Computed values

[HSE06] orthorhombic AsBe2N3 (Cmc2_1): unit cell volume = 204.7 Å³, number of formula units Z = 4
[PET-MAD-S 1.6 (machine-learned potential)] trigonal In3NPSb (P3m1): unit cell volume (6 atoms) = 147.7 Å³
[LDA] trigonal ordered Cd0.5Hg0.5Te (P3m1): unit cell volume = 130.5 Å³, number of atoms in the cell = 4
[optB88-vdW] Zr4Ge2CN (P-3m1): unit cell volume (Z = 1) = 130.9 Å³
[r²SCAN] trigonal Al3N4Sc (P3m1): unit cell volume = 90.93 Å³, number of formula units Z = 1, volume per atom = 11.37 Å³
[r²SCAN] trigonal O2Sn3Sr9 (P-3m1): unit cell volume = 427.7 Å³, number of atoms in the cell = 14
[r²SCAN] beta′-AgMg: unit cell volume = 36.08 Å³, number of formula units Z = 1
[r2SCAN+rVV10] tetragonal CdGeS4Tl2 (I-42m): unit cell volume (16 atoms) = 390.7 Å³
[PBE+U] BaTlVO4 (Pnma): unit cell volume (28 atoms) = 509.3 Å³
[MS0] rhombohedral HfO3Sr (R-3): unit cell volume (hexagonal axes) = 442.9 Å³, number of formula units Z = 6
[r²SCAN] cubic CMgO3 (P2_13): unit cell volume (Z = 4) = 192.2 Å³
[PET-OMAD-S+D3(BJ) (machine-learned potential)] rhombohedral Al3Ga2InP5Sb (R3): unit cell volume (hexagonal axes) = 782.1 Å³, number of atoms in the cell = 36
[r²SCAN] Ti4NiGaN2 (P-6m2): unit cell volume = 99.06 Å³, number of atoms in the cell = 8
[PBE] orthorhombic Ge3Mn2Rh3V (Ima2): unit cell volume (Z = 4) = 531.0 Å³
[r2SCAN+U+rVV10] K3CaMn2Cl9 (P-3m1): unit cell volume (15 atoms) = 398.1 Å³
[PET-MAD-S 1.6 (machine-learned potential)] thortveitite-type As2Mg2O7 (C2/m): unit cell volume (22 atoms) = 259.6 Å³
[HSE06] hexagonal Hf5S6Ti (P-62m): unit cell volume = 199.9 Å³, number of formula units Z = 1, volume per atom = 16.66 Å³
[r²SCAN] tetragonal As2AuSc (P4/nmm): unit cell volume = 149.6 Å³, number of formula units Z = 2, volume per atom = 18.70 Å³
[optB88-vdW] hexagonal LaPdPt4 (P-6m2): unit cell volume = 114.6 Å³, number of atoms in the cell = 6
[HSE06] tetragonal BaLaNiO6Ru (I-4): unit cell volume (Z = 2) = 249.2 Å³
[r²SCAN] rhombohedral CdS5Zn4 (R3m): unit cell volume (hexagonal axes) = 619.3 Å³, number of formula units Z = 3, volume per atom = 20.64 Å³
[r2SCANh] rhombohedral La6O12W (R-3): unit cell volume (hexagonal axes) = 909.7 Å³, number of formula units Z = 3
[r²SCAN] trigonal As2Na2Zr (P-3m1): unit cell volume = 114.7 Å³, number of formula units Z = 1
[r2SCAN+rVV10] CdZn4Te5 (I-4m2): unit cell volume = 586.4 Å³, number of formula units Z = 2